WMo2Fe (space group Cmmm) by r²SCAN → shear modulus 118 GPa, Young's modulus 304 GPa, Poisson ratio 0.29, density 12.1 g/cm³, hydrostatic bulk modulus 245 GPa, universal anisotropy index 0.03
tetragonal AlRhZr4 (space group I422) by r²SCAN → mean Bader charge (Zr) 0.76 e, mean Bader charge (Rh) -2.32 e, mean Bader charge (Al) -0.71 e
Sc4As3Se (space group Cmmm) by r²SCAN → bulk modulus 92 GPa
tetragonal GaCuPt2 (space group I4/mmm), neutral gallium antisite on the copper site (GaCu), 32-atom cell by r²SCAN → mean outward shift of the defect site's first shell of neighbours 0.009 Å, largest shift of a host atom 0.101 Å
monoclinic barium triselenide (space group Pc) by PBEsol (remark: without LO-TO splitting) → highest zone-center phonon 252 cm-1
alpha-Sr2CuB2O6, at 600 K by r²SCAN → frequency below which heat is carried in 100 nm grains (50%) 60 cm-1, frequency below which heat is carried in 100 nm grains (90%) 189 cm-1
cubic C (100) grown on CaSnF6 (11-20) by r2SCAN+rVV10 → shortest distance across 1.40 Å
tetragonal Cu4Pd5W (space group P4/mmm) by r²SCAN → electrons per atom (filled shells, W 5d) 4.9, band centre from the Fermi level (filled shells, W 5d) -2.92 eV, electrons per atom (filled shells, Pd 4d) 9.4, band centre from the Fermi level (filled shells, Pd 4d) -2.96 eV, electrons per atom (filled shells, Cu 3d) 9.8, band centre from the Fermi level (filled shells, Cu 3d) -2.14 eV
orthorhombic Sn2AuTe3 (space group Immm) by LDA → density of states within about 0.2 eV of the Fermi level 0.423 states/eV per atom
tetragonal Sn3Pd12As (space group P4/mmm) by r²SCAN → states at Fermi level with spin-orbit coupling 0.22 per eV per atom
monoclinic VCr2Te4 (space group Cm) by r²SCAN → states at the Fermi level 0.39 per eV per atom
YCoGe (space group Pnma), (100) surface, ending in Y over Co by r²SCAN → work function 2.45 eV
cubic Zn4CrHf (space group F-43m) by r²SCAN → interband ε2 (0.5 eV) 25, interband ε2 (0.75 eV) 34, interband ε2 (1 eV) 15, interband ε2 (1.25 eV) 20, interband ε2 (1.5 eV) 26, interband ε2 (2 eV) 29
Y2ScNi2 (space group R-3) by r²SCAN → shear modulus 9 GPa, Young's modulus 26 GPa
monoclinic V8MgO20 (space group Pm) by r2SCAN+U+rVV10 → spin polarisation of current 99 %
Ba2LaAg5S6 (space group C2/m) by r²SCAN → electrons per atom (filled shells, Ag 4d) 9.8, band centre from the valence band top (filled shells, Ag 4d) -3.53 eV, electrons per atom (filled shells, Ba 5p) 6.0, band centre from the valence band top (filled shells, Ba 5p) -12.71 eV, electrons per atom (filled shells, La 5d) 1.9, electrons per atom (filled shells, La 4f) 0.2
tetragonal sodium tetrahydroborate (space group P42/nmc) by r2SCAN+D4 → calculated band gap 6.83 eV
orthorhombic BiMgBa2Sb (space group Cmc21), conduction electrons by r2SCAN+SOC (remark: The undoped crystal's own electrons and holes change the coefficient by 10 μV/K or more up to 10¹⁸ per cm³ at 900 K, and the second set's often at heavier doping and lower temperature too. Those values hang on the gap, and on giving electrons and holes the same relaxation time. r2SCAN usually makes a gap too narrow. HSE06 gives these bands a gap of 0.82 eV) → Seebeck coefficient at 900 K (doping 1e+18 per cm³) -358 μV/K, Seebeck coefficient at 900 K (doping 1e+19 per cm³) -358 μV/K, Seebeck coefficient at 900 K (doping 1e+20 per cm³) -182 μV/K, Seebeck coefficient at 900 K (doping 1e+21 per cm³) -74 μV/K
Y2FeNi3Ge4 (space group P-4m2) by r²SCAN → nearest neighbours (Ni–Ge) 2.35 Å, nearest neighbours (Fe–Ge) 2.42 Å, nearest neighbours (Y–Ge) 3.08 Å
monoclinic HfSrNa2S4 (space group P2/m) by r²SCAN → hole mass (along b) 0.37 m_e, hole mass (at 2° from c) 1.1 m_e, hole mass (at 2° from the normal to the bc plane) 15 m_e
tetragonal Ga2Ir2CoCrTi2 (space group P-4m2) by r²SCAN → quadrupole coupling size (Cr) 3.79 MHz, highest NQR line (Cr) 1.89 MHz, field gradient's asymmetry (Co) 0.00, quadrupole coupling size (Co) 2.05 MHz, highest NQR line (Co) 0.439 MHz
monoclinic Pd3Ni3Na4 (space group Cm) by r²SCAN (remark: doubtful) → bulk modulus 54 GPa
Zn2Be3Si5N10 (space group I-4) by DD-r2SCANH with spin-orbit coupling → calculated band gap 5.68 eV
Ir2Pt4InSn (space group P4/mmm) by r²SCAN → magnetic moment 0.00 μB/atom
orthorhombic NiSc4C2 (space group Cmcm) by r²SCAN → nearest neighbours (Sc–C) 2.28 Å, nearest neighbours (Sc–Ni) 2.57 Å
TaN (11-20) (P-62m) grown on SrTiO3 (100) by r2SCAN+rVV10 → shortest distance across 1.91 Å
cubic RaGeF6(331) surface (space group F-43m) by r²SCAN → surface energy 0.33 J/m2
trigonal Al6Ga8Zn (space group P-3) by r²SCAN → plasma frequency 6.54 eV, rms Fermi velocity 9.69 ×10⁵ m/s, resistivity times mean free path 11.9 ×10⁻¹⁶ Ω m², lowest plasma frequency 5.86 eV, highest plasma frequency 7.72 eV, resistivity times mean free path along best axis 8.99 ×10⁻¹⁶ Ω m²
Zr2Ta2AlC3 (space group P3m1), neutral Al vacancy (next to 6 Al and 6 Zr), 48-atom cell by PBEsol → density of states within about 0.4 eV of the Fermi level 0.417 states/eV per atom
tetragonal ordered Cs0.5Rb0.5LiS (space group P4mm) by SG4 → formation energy -1.14 eV/atom
SrPd2GaAl (space group P4/nmm) by r²SCAN → quadrupole coupling size (Ga) 11.2 MHz, highest NQR line (Ga) 5.62 MHz, field gradient Vzz (Al) -0.28 ×10²¹ V/m², field gradient's asymmetry (Al) 0.00, quadrupole coupling size (Al) 1.00 MHz, highest NQR line (Al) 0.301 MHz
CuTa2O6 (space group C2/m) by r²SCAN → calculated least direct gap 1.27 eV, calculated band gap with spin-orbit coupling 1.23 eV [experimental value: CuTa2O6 (phase not stated): band gap = 2.4 eV (approximate)]